CsLiOsO4 (space group I-4) by DFT-PBEsol (remark: doubtful) -> static ε_r 6
RuPS (space group No. 14) by DFT-r2SCAN -> static ε_r 23
Sr6TiO8 (space group No. 225) by DFT-r2SCAN -> static ε_r 21
NaAlSe2 (space group No. 140) by DFT-PBEsol -> static ε_r 13
Pb2Ti3O8 (space group No. 12), (010) plane strained biaxially by +1% by DFT-r2SCAN -> static ε_r 63
ZnAl2Te2Se2 (space group No. 1) by r2SCAN and r2SCAN+rVV10 -> static ε_r 9
Sr4AsP11 (space group No. 1) by DFT-PBEsol (remark: doubtful) -> static ε_r 20
Ba2CrTaO6 (space group No. 225) by r2SCAN+U and HSE06 -> static ε_r 22
BaCaIn2Al2Te8 (space group No. 89) by DFT-r2SCAN -> static ε_r 12
monoclinic Na3FeF6 by r2SCAN+U and HSE06 -> static ε_r 9
SrTi(BO3)2 (space group No. 148) by DFT-r2SCAN -> static ε_r 15
DyAlO3 (space group No. 62) by DFT-r2SCAN -> static ε_r 16 [lab value: static permittivity 17.6 (ceramic, at 10 GHz)]
Zn3Al2SeS5 (space group No. 146) by DFT-r2SCAN -> static ε_r 8
CsKBr2 (space group No. 166), at a pressure of 3 GPa by SG4 -> static ε_r 5
CrSi2 (space group Fddd) by DFT-r2SCAN -> static ε_r 62
Fe6Ti4O15 (space group No. 2) by r2SCAN+U, with HSE06's ε∞ -> static ε_r 23